Calculated properties

Formula & Space group & Functional & Isotropically averaged electron mobility μ$_{e}$ at 300 K [cm² V⁻¹ s⁻¹] & Electron mobility in the ab plane at 300 K [cm² V⁻¹ s⁻¹] & μ$_{n}$ (∥ c, T = 300 K) [cm² V⁻¹ s⁻¹] & Electron mobility at 300 K averaged over directions in the strained plane [cm² V⁻¹ s⁻¹] & out-of-plane electron mobility at 300 K under in-plane strain [cm² V⁻¹ s⁻¹] & Orientation-averaged mobility of holes at 300 K [cm² V⁻¹ s⁻¹] \\
\hline
ordered In$_{0.5}$Al$_{0.5}$N & No. 156 & PBEsol on HSE06 bands with spin–orbit coupling & 902.9 & 864.4 & 980.1 & 864.4 & 980.1 & 34.85 \\